Calculations on In3Al2P4As (space group Imm2) with PET-OMat-S (machine-learned potential) yield a conventional cell volume of 491.1 Å³ and a number of formula units Z of 2.

Calculations on B3 Co6 Ge1 Hf3 Si2 (space group Fmm2) with LDA+SOC yield a unit cell volume of 674.8 Å³ and a number of atoms in the cell of 60.

Calculations on As1 Ga3 In3 N5 (space group P3m1) with DFT (PBEsol) yield a conventional cell volume (12 atoms) of 179.3 Å³.

Calculations on Ca5 Ir6 O18 (space group Im-3) with DFT (r2SCAN) yield a volume of the unit cell of 755.2 Å³ and a number of formula units Z of 2.

Calculations on Y4AsO4Cl (space group C2/m) with SevenNet-l3i5 (machine-learned potential) yield a unit cell volume of 364.4 Å³ and a number of formula units Z of 2.

Calculations on fct iron platinum with revTPSS yield a unit cell volume of 26.97 Å³ and a number of atoms in the cell of 2.

Calculations on As5 Ba2 La1 Ta1 (space group P2_1/m) with DFT (r2SCAN) yield a cell volume V (Z = 2) of 476.6 Å³.

With SCAN, we obtain for F4 O2 Rb2 Te1 (space group I4/m) a unit cell volume of 336.6 Å³ and a number of formula units Z of 2.

Calculations on Cd1 Ti1 (space group P4/nmm) with DFT (PBEsol) yield a volume of the unit cell of 72.70 Å³ and a number of formula units Z of 2.

Calculations on Fe1 Ir1 Ta2 V4 (space group Pm) with DFT (PBEsol) yield a volume of the unit cell of 111.7 Å³ and a number of formula units Z of 1.

Calculations on Ni4 Zr3 (space group R-3) with DFT (r2SCAN) yield a cell volume (hexagonal axes, Z = 6) of 647.2 Å³.

With rev-vdW-DF2, we obtain for Pd3 W1 (space group I4/mmm) a unit cell volume (8 atoms) of 119.4 Å³.

Calculations on Hg2 Se1 Te1 Tl4 (space group P2/m) with DFT (r2SCAN) yield a cell volume V (8 atoms) of 263.8 Å³.

With DFT (PBE), we obtain for Ge1 N4 Si2 (space group P2_1/m) a volume of the unit cell of 157.9 Å³ and a number of atoms in the cell of 14.

Calculations on FeSi-type RuSi (space group P213) with DFT (LDA) yield a unit cell volume of 101.4 Å³ and a number of formula units Z of 4.

Calculations on In2 N1 Zn1 (space group Cmcm) with MACE-MPA-0 (machine-learned potential) yield a volume of the unit cell of 281.3 Å³ and a number of atoms in the cell of 16.

Calculations on Y2Mg3Pb3 (space group P63/mcm) with DFT (r2SCAN) yield a conventional cell volume (Z = 2) of 447.7 Å³.

With DFT (PBE), we obtain for B2 CoAl (space group Pm-3m) a volume of the unit cell of 23.20 Å³ and a number of atoms in the cell of 2.

With DFT (r2SCAN), we obtain for Ba1 P2 Pd2 (space group P4/mmm) a unit cell volume (5 atoms) of 104.7 Å³ and a volume per atom of 20.93 Å³.

With r²SCAN+D3(BJ)-ATM, we obtain for Y2GeCl2 (space group C2/m) a unit-cell volume (10 atoms) of 264.1 Å³.

Calculations on Ag3 Cu1 Ge2 Se8 Zn2 (space group C2) with DFT (r2SCAN) yield a unit cell volume of 769.9 Å³ and a number of formula units Z of 2.

With DFT (PBE), we obtain for WC-type tantalum nitride a cell volume V of 21.62 Å³ and a number of atoms in the cell of 2.

Calculations on Ti3C2Cl2 (space group R-3m) with DFT (r2SCAN) yield a volume of the conventional unit cell (hexagonal axes, Z = 3) of 300.1 Å³.

With DFT (r2SCAN), we obtain for Co3 Mn1 Ni3 Pd1 (space group Pm) a unit cell volume (Z = 1) of 93.91 Å³.

With DFT (r2SCAN), we obtain for Bi4 Br1 Nb1 O8 (space group Pbcn) a unit cell volume (Z = 4) of 905.5 Å³.

Calculations on C3 Nb2 Ta1 (space group I4/mmm) with PET-OMat-S (machine-learned potential) yield a volume of the unit cell of 136.4 Å³ and a number of formula units Z of 2.

With SevenNet-l3i5 (machine-learned potential), we obtain for Al1 Co1 Cu1 (space group F-43m) a conventional cell volume of 170.3 Å³ and a number of atoms in the cell of 12.

Calculations on Al10 Mn2 Sc1 (space group Cmcm) with DFT (r2SCAN) yield a cell volume (52 atoms) of 814.3 Å³.

With MACE-MPA-0 (machine-learned potential), we obtain for In1 Nb6 Pb1 (space group Pm-3) a volume of the unit cell (8 atoms) of 153.9 Å³.

Calculations on PtNi3Ge2Si2 (space group Pm) with DFT (PBEsol) yield a conventional cell volume of 106.1 Å³ and a number of formula units Z of 1.

Calculations on NiV2O6 (space group C2/m) with r²SCAN+U yield a unit cell volume of 230.0 Å³ and a number of atoms in the cell of 18.

With DFT (r2SCAN), we obtain for Na4 Ni1 O4 (space group P-1) a volume of the conventional unit cell of 241.0 Å³ and a number of atoms in the cell of 18.